DFT results

Sn<sub>2</sub>V<sub>2</sub>SSe<sub>7</sub> (P3m1) / r²SCAN+D3(BJ) / unit-cell volume (12 atoms): 267.8 Å³
Lu3H3Te2Se (P3m1) / vdW-DF-cx / unit-cell volume (9 atoms): 152.8 Å³
SnSi<sub>3</sub> (P-3m1) / GFN1-xTB (tight binding) / unit-cell volume: 193.0 Å³ / number of atoms in the cell: 8
TiV<sub>2</sub>O<sub>7</sub> (Pa-3) / r²SCAN+U / unit-cell volume (Z = 4): 630.8 Å³
MnRuO<sub>4</sub> (P-42<sub>1</sub>m) / r²SCAN+U / unit-cell volume (Z = 2): 122.4 Å³ / volume per atom: 10.20 Å³
Al4As2S3 (Pca21) / r²SCAN / unit-cell volume (Z = 8): 1634 Å³
Y<sub>4</sub>Si<sub>5</sub>Ge (C2/m) / GGA-PBEsol / unit-cell volume: 391.7 Å³ / number of formula units Z: 2
Ca<sub>3</sub>La<sub>2</sub> (R-3m) / r²SCAN / unit-cell volume (hexagonal axes, 15 atoms): 613.7 Å³
GeSi<sub>5</sub>N<sub>8</sub> (I-4) / r²SCAN / unit-cell volume: 275.1 Å³ / number of formula units Z: 2
Si<sub>5</sub>C (Imm2) / MS-B86bl / unit-cell volume (12 atoms): 197.9 Å³ / volume per atom: 16.49 Å³
LiTi<sub>5</sub>N<sub>6</sub> (C2/m) / r²SCAN / unit-cell volume: 223.0 Å³ / number of formula units Z: 2
ZnPbPAs (R3m) / GGA-PBE / unit-cell volume (hexagonal axes): 314.5 Å³ / number of formula units Z: 3
NaLiAl<sub>2</sub>Te<sub>4</sub> (I-4) / r²SCAN / unit-cell volume: 517.9 Å³ / number of formula units Z: 2 / volume per atom: 32.37 Å³
ZrRuIr2 (P4/mmm) / r²SCAN / unit-cell volume (Z = 1): 61.60 Å³
Al<sub>2</sub>AsBi (I-42d) / MACE-MPA-0 (machine-learned potential) / unit-cell volume (16 atoms): 445.3 Å³
Hg<sub>8</sub>Se<sub>3</sub>STe<sub>4</sub> (C2) / MACE-MPA-0 (machine-learned potential) / unit-cell volume: 1072 Å³ / number of formula units Z: 2
Ga4In2PSb5 (P3m1) / MACE-MPA-0 (machine-learned potential) / unit-cell volume: 363.3 Å³ / number of atoms in the cell: 12
Ti<sub>8</sub>C<sub>5</sub> (R-3m) / SevenNet-l3i5 (machine-learned potential) / unit-cell volume (hexagonal axes): 486.2 Å³ / number of formula units Z: 3
triclinic Ag<sub>2</sub>Mo<sub>2</sub>O<sub>7</sub> / PET-MAD-S 1.6 (machine-learned potential) / unit-cell volume: 298.5 Å³ / number of formula units Z: 2
(NO2)7Pd(NO)(PF6)8 (Pm) / HSE06+D3 / unit-cell volume: 1001 Å³ / number of formula units Z: 1 / volume per atom: 12.51 Å³
SnO<sub>2</sub> (I-42d) / rVV10 (remark: doubtful: it relaxed to a cell whose proportions differ from the given one's by over 8%) / unit-cell volume: 253.4 Å³ / number of atoms in the cell: 12
Pd2Si (Fm-3m) / GGA-PBEsol / unit-cell volume (Z = 4): 181.1 Å³
VAg<sub>3</sub> (Pm-3m) / GGA-PBEsol / unit-cell volume: 66.18 Å³ / number of formula units Z: 1
MnO2 (Fd-3m) / GGA-PBEsol (remark: not the ground state) / unit-cell volume: 514.1 Å³ / number of atoms in the cell: 48 / volume per atom: 10.71 Å³